crystal; case; theory; remark; result
anatase (titania); N on the O site next to N on the O site (N_O–N_O); HSE06 hybrid DFT; a level of N_O–N_O may be missing; "net spin moment (charge +4) 0 μB; net spin moment (charge +2) 0 μB; net spin moment (charge -2) 0 μB"
Th(100) (Fm-3m)/Ca3VN3(100) (Cmcm) interface; -; r²SCAN+rVV10; this method failed a lab check: work of separation; work of separation 1.41 J/m²